First-principles data

Within r2SCAN+rVV10, a-Al2O3-HfO2-BaO (30.2 mol% BaO and 25.8 mol% Al2O3, balance HfO2) (remark: a learned potential made the glass) is found to have a gravimetric density of 5.874 g cm⁻³, an elastic modulus of 86.066 GPa, an average coordination number of the cations of 5.585, an average nearest-neighbor bond length of 2.223 Å and a formation energy per atom (E_form) of -3.430 eV per atom.
Within r2SCAN+rVV10, a-Sb22Se78 is found to have a gravimetric density of 4.804 g cm⁻³ and a formation energy per atom (E_form) of -0.047 eV per atom.
Within r2SCAN+rVV10, a-TiO2-La2O3-ZrO2-WO3 (27.9 mol% ZrO2, 19.8 mol% WO3 and 16.3 mol% La2O3, balance TiO2) (remark: a learned potential made the glass) is found to have a gravimetric density of 5.616 g cm⁻³, an elastic modulus of 86.042 GPa, an average coordination number of the cations of 6.275, an average nearest-neighbor bond length of 2.171 Å and a formation energy per atom (E_form) of -3.321 eV per atom.
Within r²SCAN, C4HfZr5 (space group C2/m, #12) is found to have a volumetric mass density of 7.30 g cm⁻³, a signed distance to the hull of all other phases (positive above) of 63 meV/atom, an E_coh of 7.36 eV per atom and a DOS at E_F of 0.41 per eV per atom.
B8O (space group Cm, #8) was studied in r2SCAN+rVV10, where its volumetric mass density equals 2.57 g cm⁻³, its signed distance to the hull of all other phases (positive above) equals 20 meV/atom and its E_coh equals 6.49 eV per atom.
Within r²SCAN, amorphous Zr73Cu27 (remark: a learned potential made the glass) is found to have a gravimetric density of 6.914 g cm⁻³, an average coordination number of 12.2, an average nearest-neighbor bond length of 3.054 Å and a formation energy per atom (E_form) of 0.019 eV per atom.
Within r²SCAN, a random alloy of Zr0.625Mn0.375O2 (space group P21/c) (remark: The cell didn't keep the structure that is given, since its atoms lie 0.29 Å (rms) from their sites, so its values are those of a distorted form) is found to have a volumetric mass density of 5.57 g cm⁻³.
SbS (space group P21/c) was studied in vdW-DF-cx, where its volumetric mass density equals 4.60 g cm⁻³, its signed distance to the hull of all other phases (positive above) equals 153 meV/atom and its DOS at E_F equals 0.04 per eV per atom.
CsNa2NbO4 (space group I-42m) was studied in GGA-PBEsol, where its volumetric mass density equals 3.936 g cm⁻³, its average nearest-neighbour interatomic distance equals 2.122 Å, its cell parameter a equals 5.993 Å, its c-axis length equals 7.888 Å and its average of the 4 shortest interatomic distances from the Nb site equals 1.856 Å.
Within rev-vdW-DF2, N2Nb3 (space group Immm, #71) is found to have a volumetric mass density of 8.25 g cm⁻³, a signed distance to the hull of all other phases (positive above) of 74 meV/atom and a DOS at E_F of 0.57 per eV per atom.
Within r2SCAN+rVV10, a-Zr0.64Y0.36OxNy (N/(N+O) = 0.5) (remark: a learned potential made the glass) is found to have a specific mass of 5.33 g cm⁻³.
AlAs2Ga5N4 (space group P3m1, #156) was studied in r²SCAN, where its volumetric mass density equals 5.540 g cm⁻³, its average nearest-neighbour interatomic distance equals 2.030 Å, its cell parameter a equals 3.417 Å, its c-axis length equals 17.24 Å and its average of the 4 shortest interatomic distances from the As site equals 2.344 Å.